DFT results

* YPd4Sn [C2/m]: r²SCAN energy above hull 94 meV/atom, cohesive energy 4.64 eV/atom, states at Fermi level 0.37 per eV per atom, unenhanced Sommerfeld coefficient 5.22 mJ/(mol K²), density 9.91 g/cm³, formation energy with spin-orbit coupling -0.672 eV/atom